Calculated properties

r2SCAN meta-GGA run on Pb3CdSe4 (space group R-3m) finished: E_form = -0.7 eV atom⁻¹
SevenNet-0 (machine-learned potential) run on RhMnSrAs2 (space group No. 22) finished: E_form = -0.7 eV atom⁻¹